crystal & symmetry & theory & result \\
\hline
Bi2S4Sn & #62 & r²SCAN & conventional cell volume 738.9 Å³; number of atoms in the cell 28; volume per atom 26.39 Å³ \\
ordered Ba0.5Sr0.5O & #166 & r2SCAN+rVV10 & unit cell volume (hexagonal axes, 12 atoms) 227.0 Å³; volume per atom 18.92 Å³ \\
lead metagermanate & #148 & r²SCAN & volume of the unit cell (hexagonal axes, 90 atoms) 1543 Å³ \\
AuInTi & #216 & PET-OMAD-S (machine-learned potential) & cell volume (12 atoms) 244.0 Å³; volume per atom 20.33 Å³ \\
Al5As2N3 & #160 & r²SCAN & unit-cell volume (hexagonal axes) 443.6 Å³; number of atoms in the cell 30 \\
PtRu & #123 & GGA-PBEsol & cell volume V (2 atoms) 28.24 Å³ \\
monoclinic copper(II) oxide & #15 & HSEsol & volume of the unit cell (Z = 4) 83.12 Å³ \\
NbSi2 & P6/mmm & r2SCAN+rVV10 & unit cell volume 43.41 Å³; number of atoms in the cell 3 \\
Ag4GeTe8TiZn2 & #5 & r²SCAN & volume of the conventional unit cell 979.7 Å³; number of formula units Z 2; volume per atom 30.61 Å³ \\
NaNiMnO4 & Imma & PBE+U & cell volume V 316.4 Å³; number of formula units Z 4 \\
Co3Cs2N2S & #191 & DFT-LDA & cell volume V (Z = 1) 193.9 Å³ \\
Ba7Ca8NiO32 & #1 & PBE0 & conventional cell volume (Z = 1) 716.2 Å³; volume per atom 14.92 Å³ \\